Task: estimate the rVV10 result for a 2D sheet of MgI2 (R-3m) (3 ML).
Answer: cleavage energy E_cl 0.27 J/m²

Task: estimate the HSE06+D3 result for a 2D sheet of H2P2ZrO6 (P-3) (1-layer slab).
Answer: cleavage energy E_cl 0.23 J/m²